PBEsol+DMFT gives Mn (R-3m) an electronic heat capacity coefficient γ of 5.157 mJ/(mol K²). Experiment gives Mn (phase not stated) a Sommerfeld coefficient of 13.8 mJ/(mol K²) (2 to 4 K). PBEsol+DMFT gives TiAg (Pmma) (-2.4% (010) biaxial strain) an electronic heat capacity coefficient γ of 15.878 mJ/(mol K²).